Computed values

SCAN+rVV10 run on Ba2SrPbS4 [P2/m] finished: E_f = -2.01 eV atom⁻¹
hybrid DFT (HSE06) run on orthorhombic Ti2RuSi2 [No. 71], under biaxial strain of +1.6% in the (001) plane (remark: without LO-TO splitting) finished: maximum zone-center phonon frequency (no LO-TO splitting) = 473 cm-1
hybrid DFT (HSE06) run on K2BaCe3O8 [R3m] finished: theoretical Eg (direct) = 4.17 eV, bandgap calculated with spin–orbit coupling (SOC) = 4.07 eV
DFT (r2SCAN) run on half-Heusler MgNiBi, (100) surface plane, top layer half a plane of Ni, then MgBi finished: average surface stress (fxx + fyy)/2 (positive in tension) = 0.1 N/m
MVS run on rhombohedral SrNiAu2 [No. 160] finished: theoretical energy band gap = 0.00 eV
r2SCAN+rVV10 run on ScAl3C3 (0001) [P63/mmc] with a SnSe2 (0001) [P-3m1] overlayer finished: interfacial work of separation = 1.41 J/m², closest atomic contact across the interface = 2.80 Å
r2SCAN+U+rVV10 run on cubic Cs2MnGeBr6 [No. 225] finished: E_f = -1.42 eV atom⁻¹
r2SCAN+rVV10 run on 3R-molybdenum(IV) telluride finished: single-crystal elastic constant C11 = 128 GPa, single-crystal elastic constant C12 = 33.5 GPa, single-crystal elastic constant C13 = 14.0 GPa, single-crystal elastic constant C33 = 38.4 GPa, single-crystal elastic constant C44 = 15.4 GPa, single-crystal elastic constant C14 = 3.5 GPa
r2SCAN+U run on monoclinic lanthanum cobalt manganese oxide [No. 12] finished: effective density of states for holes at room temperature = 1.7e+19 cm^-3, separation of the two highest valence bands in the VBM spin channel = 0.04 eV, absolute energy difference between the majority- and minority-spin VBMs = 0.18 eV
r2SCAN+rVV10 run on triclinic Re2TeSe2S [No. 2] finished: theoretical smallest direct gap including spin–orbit coupling (SOC) = 1.11 eV
hybrid DFT (HSE06) run on orthorhombic bismuth triselenide [No. 62], selenium vacancy defect (Vac_Se), crystallographic site 4c, frac. coords. [0.22, 0.25, 0.3] (remark: further charges may be stable) finished: (+2/0) charge transition level above the VBM = 1.27 eV, (+2/0) charge transition level below the CBM = 0.26 eV
hybrid DFT (HSE06) run on CuAl0.5Ga0.5S2 [No. 122], randomly mixed alloy finished: bandgap calculated with spin–orbit coupling (SOC) = 2.55 eV, theoretical bandgap bowing coefficient b = 0.39 eV